DFT results

CeNiP2 in I-4m2; DFT (r2SCAN); bare Drude plasma energy 2.18 eV; lowest bare plasma energy over all polarisations 2.04 eV; lowest plasmon excitation energy 17.14 eV; solar absorptance α_s (opaque) 50 %; luminous transmittance of a 10 nm thick film 26 %; spectral extent of optical hyperbolicity 0.00 eV
NbCuTe2 in P21/m, (010) surface, 7.5 Å film; DFT (r2SCAN); surface energy γ 0.6 J/m2
Sr6MnIn(BO3)6 in P-1, at 300 K; r²SCAN+U; lattice thermal conductivity along the a axis within a single 100 nm grain 1.9 W m⁻¹ K⁻¹; lattice contribution to the thermal conductivity along b within one grain of size 100 nm 1.9 W m⁻¹ K⁻¹; phonon thermal conductivity in the c direction inside one 100 nm grain 1.8 W m⁻¹ K⁻¹
BiLaNi in F-43m, (100) face, Ni termination above LaBi, from the bulk band edges; hybrid DFT (HSE06); surface electron affinity 3.3 eV
As4BeGeSiZn in I-4; HSE12; calculated VBM–CBM gap 1.6 eV
Au7Zn in Fm-3m; r²SCAN+rVV10; shear modulus of elasticity 18 GPa; Young's modulus 53 GPa
CuGa6La in P4/mmm; DFT (r2SCAN); bare Drude plasma energy 4.54 eV; lowest bare plasma energy over all polarisations 3.44 eV; lowest plasmon excitation energy 13.96 eV; solar absorptance α_s (opaque) 35 %; luminous transmittance of a 10 nm thick film 17 %; spectral extent of optical hyperbolicity 0.00 eV
AgI (100) on top of ZnSnSb2 (100), fit 3; r²SCAN+rVV10; smallest atom-to-atom distance between the two slabs 2.64 Å